DFT results

Q: What does r2SCAN meta-GGA give for Sr2PtO4 in Cmce?
A: The volume is 14.1 Å³/atom.

Task: estimate the r2SCAN meta-GGA result for In3Ga3N4As2 in P3m1.
Answer: volume 16.9 Å³/atom

Task: estimate the r2SCANh result for LaMoN3 in Pna2_1.
Answer: volume 13.0 Å³/atom

Task: estimate the r2SCAN meta-GGA result for ScPd4Au4 in I4/mmm.
Answer: volume 16.4 Å³/atom

Q: What does r2SCAN meta-GGA give for Cs2TeICl5 in I4mm?
A: The volume is 35.6 Å³/atom.

Q: What does r2SCAN+U+rVV10 give for RbMn(O2)Cl3 in Pcca?
A: The volume is 23.1 Å³/atom.

Q: What does DFT-LDA give for Li2Hg2PSb in R3m?
A: The volume is 20.8 Å³/atom.

Q: What does r2SCAN+rVV10 give for La2AgBi in P4/mmm?
A: The volume is 29.8 Å³/atom.

Q: What does r2SCAN meta-GGA give for InAl2N3 in P3m1 (-1% [0001] uniaxial strain)?
A: The volume is 12.0 Å³/atom.

Q: What does r2SCAN meta-GGA give for Rb2Ba2ZrSb2Te2 in C2/c?
A: The volume is 47.4 Å³/atom.

Task: estimate the r2SCAN meta-GGA result for NpIr2Si2 in P4/nmm.
Answer: volume 16.9 Å³/atom

Task: estimate the HSE06 hybrid DFT result for SrCa2Se3 in P-3m1.
Answer: volume 27.7 Å³/atom